First-principles data

r²SCAN+U gives MnSc₂O₄ in Fd3̄m a total magnetic moment of 0.00 μB per formula unit.

r²SCAN+rVV10 predicts that TlAgUS₃ in Cmcm has a total magnetic moment of 2.00 μB per formula unit.

r2SCAN gives PtSnSe in Pca2₁ a total magnetic moment of 0.00 μB per formula unit.

PBE+U predicts that Cs₂Fe₄GeO₉ in C2 has a total magnetic moment of 0.00 μB per formula unit.

r²SCAN+rVV10 gives CsCaBi in Pnma a total magnetic moment of 0.00 μB per formula unit.

r2SCAN predicts that HfSi₂ in Fddd has a total magnetic moment of 0.00 μB per formula unit.

optB88-vdW gives FeCo₄Pd in P2/m (remark: another spin order may be lower) a total magnetic moment of 9.65 μB per formula unit.

r2SCAN predicts that ScThS₃ in Cmcm has a total magnetic moment of 0.00 μB per formula unit.

r²SCAN+rVV10 gives Ag₄TeSe₅ in Pm a total magnetic moment of 0.00 μB per formula unit.

r2SCAN gives LiSb(BO₃)₂ in P3̄1c a total magnetic moment of 0.00 μB per formula unit.

r²SCAN+rVV10 gives Y₂Th₂GeTe₅ in P2/m a total magnetic moment of 0.00 μB per formula unit.

PBE gives Ba2CaIrO6 in Fm-3m (remark: not the ground state) a total magnetic moment of 2.91 μB per formula unit.

HSEsol predicts that 9R-BaRuO₃ (remark: in its own antiferromagnetic order) has a total magnetic moment of 0.00 μB per formula unit.

revPBE gives Mn₃AlC in Pm3̄m (remark: other calculations of this phase find no net moment) a total magnetic moment of 4.41 μB per formula unit.

r2SCAN gives DyRuGeSi in P2₁/m (remark: 4f moments left out) a total magnetic moment of 0.00 μB per formula unit.

r²SCAN+rVV10 predicts that La5Sn2Sb2 in Cmce has a total magnetic moment of 0.93 μB per formula unit.

r2SCAN gives CaNbF₆ in R3̄m (remark: the magnetic order is undecided) a total magnetic moment of 1.00 μB per formula unit.

r2SCAN predicts that Cu₁₇GaP₉ in I4̄m2 has a total magnetic moment of 0.00 μB per formula unit.

HSE06 predicts that BiTiNbO6 in P1 has a total magnetic moment of 0.00 μB per formula unit.

r²SCAN+rVV10 gives ThTe₂ in I4₁/amd a total magnetic moment of 0.00 μB per formula unit.

r2SCAN gives Ti₂V₄O₁₃ in C2/m (remark: the magnetic order is undecided) a total magnetic moment of 2.00 μB per formula unit.

r²SCAN+U+rVV10 gives anatase TiO₂ in I4₁/amd a total magnetic moment of 0.00 μB per formula unit.

PBE+U predicts that Rb₂NaV₃F₁₂ in R3̄m (remark: another spin order may be lower) has a total magnetic moment of 5.99 μB per formula unit.

r2SCAN gives Mn2TiSe4 in Cm a total magnetic moment of 0.01 μB per formula unit.